DFT results

ZrCdIn2 (P4/mmm, #123) by DFT (r2SCAN) => unit cell volume 86.26 Å³, number of formula units Z 1
ordered TiGe0.25Si0.75 (P21/m, #11) by DFT (r2SCAN) => unit cell volume 240.5 Å³, number of atoms in the cell 16, volume per atom 15.03 Å³
PbGeTeO6 (P312, #149) by DFT (r2SCAN) => unit cell volume 123.6 Å³, number of atoms in the cell 9, volume per atom 13.73 Å³
NaBa2NCl2 (P-3m1, #164) by r²SCAN+rVV10 => cell volume (6 atoms) 152.7 Å³
Cu3Au-type MnNi3 by DFT (PBEsol) => cell volume 43.04 Å³, number of atoms in the cell 4
BeHg4S4Te (R3m, #160) by hybrid DFT (HSE06) => volume of the conventional unit cell (hexagonal axes, Z = 3) 758.0 Å³
HgZn3Te4 (I-42m) by DFT (r2SCAN) => volume of the conventional unit cell (16 atoms) 481.8 Å³
Cs2TeO4 (I4/mmm, #139) by DFT (LDA) (remark: doubtful: it relaxed to a cell whose proportions differ from the given one's by over 8%) => conventional cell volume (14 atoms) 239.6 Å³
BaRh2GeAs (I4mm, #107) by rev-vdW-DF2 => unit cell volume (Z = 2) 219.7 Å³
La2ZnCd3 (P-6m2) by hybrid DFT (HSE06) => cell volume V 157.8 Å³, number of atoms in the cell 6
Zr6Cr3IrPt2 (Cmmm) by PET-OMat-S (machine-learned potential) => unit cell volume 423.8 Å³, number of atoms in the cell 24
Fe4Co3 (I4/mmm) by DFT (PBEsol) => unit cell volume 154.1 Å³, number of atoms in the cell 14
NbWPd2 (Pmmm) by SevenNet-0 (machine-learned potential) => cell volume V (4 atoms) 63.05 Å³
MgLi (R-3m, #166) by MACE-MPA-0 (machine-learned potential) => unit cell volume (hexagonal axes, Z = 3) 121.9 Å³
Pb3SiGe4 (P3m1, #156) by PET-OMat-S (machine-learned potential) => unit cell volume 243.0 Å³, number of atoms in the cell 8
ordered Hf0.5Zr0.5O2 (Pban, #50) by PET-MAD-S 1.6 (machine-learned potential) => cell volume V 134.5 Å³, number of atoms in the cell 12